DFT results

* LaMgGa4 (space group P6/mmm): r2SCAN colour CIELAB (L*) 84, colour CIELAB (a*) 3, colour CIELAB (b*) 4, colour CIELAB (C*) 5
* Pt6FeY (space group P4/mmm): r2SCAN colour CIELAB (L*) 83, colour CIELAB (a*) -1, colour CIELAB (b*) 1, colour CIELAB (C*) 1
* HfP2 (space group I4/mcm): r2SCAN colour CIELAB (L*) 70, colour CIELAB (a*) 0.00, colour CIELAB (b*) -4, colour CIELAB (C*) 4
* La4Zn (space group I4/mmm): r2SCAN colour CIELAB (L*) 84, colour CIELAB (a*) 0.00, colour CIELAB (b*) -3, colour CIELAB (C*) 3
* AuRh3Sc4 (space group P4/mmm): r2SCAN colour CIELAB (L*) 72, colour CIELAB (a*) 11, colour CIELAB (b*) 18, colour CIELAB (C*) 21
* Cu2GeTe3 (space group Imm2): r2SCAN+rVV10 colour CIELAB (L*) 65, colour CIELAB (a*) -3, colour CIELAB (b*) -4, colour CIELAB (C*) 5
* Al4Zn2Ba3 (space group C2/m): r2SCAN colour CIELAB (L*) 75, colour CIELAB (a*) -2, colour CIELAB (b*) 0.00, colour CIELAB (C*) 2
* CoMn (space group Pm-3m): r2SCAN colour CIELAB (L*) 74, colour CIELAB (a*) -1, colour CIELAB (b*) -8, colour CIELAB (C*) 9
* Y5NS5 (space group C2/m): r2SCAN colour CIELAB (L*) 33, colour CIELAB (a*) 13, colour CIELAB (b*) -17, colour CIELAB (C*) 21
* Ga3In2Zn (space group Cm): r2SCAN colour CIELAB (L*) 94, colour CIELAB (a*) 0.00, colour CIELAB (b*) 0.00, colour CIELAB (C*) 0.00
* GaZn2Ir4Ge (space group P4/mmm): r2SCAN colour CIELAB (L*) 74, colour CIELAB (a*) 1, colour CIELAB (b*) 0.00, colour CIELAB (C*) 1
* RuCaGe2 (space group P21/m): r2SCAN colour CIELAB (L*) 72, colour CIELAB (a*) -1, colour CIELAB (b*) -2, colour CIELAB (C*) 2
* IrBi2 (space group Pnnm): r2SCAN+rVV10 colour CIELAB (L*) 76, colour CIELAB (a*) -1, colour CIELAB (b*) -3, colour CIELAB (C*) 3
* Pd2Se3 (space group R-3c): r2SCAN colour CIELAB (L*) 82, colour CIELAB (a*) -3, colour CIELAB (b*) -3, colour CIELAB (C*) 4
* Lu3Cu3Ga8 (space group Immm): r2SCAN colour CIELAB (L*) 82, colour CIELAB (a*) 1, colour CIELAB (b*) 1, colour CIELAB (C*) 1
* Al3GaNi4 (space group P4/mmm): r2SCAN colour CIELAB (L*) 67, colour CIELAB (a*) -4, colour CIELAB (b*) -10, colour CIELAB (C*) 11
* PdFeO4 (space group I41md): r2SCAN+U colour CIELAB (L*) 66, colour CIELAB (a*) 1, colour CIELAB (b*) -2, colour CIELAB (C*) 2
* CuYCa (space group I4mm): r2SCAN colour CIELAB (L*) 81, colour CIELAB (a*) -3, colour CIELAB (b*) 11, colour CIELAB (C*) 12
* Zn4Au3Ag (space group R-3m): r2SCAN colour CIELAB (L*) 84, colour CIELAB (a*) 4, colour CIELAB (b*) 2, colour CIELAB (C*) 4
* ScZnTe (space group R-3m): r2SCAN+rVV10 colour CIELAB (L*) 65, colour CIELAB (a*) 1, colour CIELAB (b*) -3, colour CIELAB (C*) 3
* Pd3RhSb2 (space group Ibam): r2SCAN colour CIELAB (L*) 79, colour CIELAB (a*) 1, colour CIELAB (b*) 8, colour CIELAB (C*) 8
* Ag5Au4Zn4 (space group I4/m): r2SCAN colour CIELAB (L*) 90, colour CIELAB (a*) 2, colour CIELAB (b*) 8, colour CIELAB (C*) 9
* AuNbTi2C (space group P4/mmm): r2SCAN colour CIELAB (L*) 79, colour CIELAB (a*) -3, colour CIELAB (b*) 3, colour CIELAB (C*) 4
* NiTiP (space group P-62m): r2SCAN colour CIELAB (L*) 74, colour CIELAB (a*) 1, colour CIELAB (b*) -4, colour CIELAB (C*) 4